First-principles data

Q: What does r2SCAN give for tetragonal gadolinium gold silicide (GdAu2Si2) (space group I4/mmm)?
A: The enthalpy of formation is -0.60 eV per atom.

Q: What does r²SCAN+U+rVV10 give for rhombohedral cesium silver manganese bromide (Cs2Ag2MnBr6) (space group R-3m)?
A: The enthalpy of formation is -1.21 eV per atom.